Simulation summary

ScNi5P (space group P4/mmm) was studied in r²SCAN, where its unit cell volume (Z = 1) equals 84.28 Å³ and its volume per atom equals 12.04 Å³.
Within r²SCAN, Ti2CrN (space group P63/mmc) is found to have a unit cell volume of 102.5 Å³ and a number of atoms in the cell of 8.
Within HSE, GeSiS4 (space group I-4) is found to have a unit-cell volume (12 atoms) of 282.7 Å³ and a volume per atom of 23.56 Å³.
Within vdW-DF2, Cd3S2Se (space group Cm) is found to have a conventional cell volume of 709.8 Å³, a number of atoms in the cell of 24 and a volume per atom of 29.57 Å³.